Q: What does r2SCAN meta-GGA give for KAlSiS4 in I222 (element: S)?
A: The mean S 2p3/2 core-level shift due to screening is 1.34 eV.